Calculated properties

compound & space group & method & highest spin moment of any atom [μB] \\
\hline
Ag₂FeCuP₂O₈ & P-4, tetragonal & OFR2 & 3.668 \\
Mg₄FeSTe₄ & I-4, tetragonal & HSE06 & 3.544 \\